Calculated properties

Fe$_5$CoP$_3$ (space group Amm2); r2SCAN; unit cell volume: 195.8 Å³; number of formula units Z: 2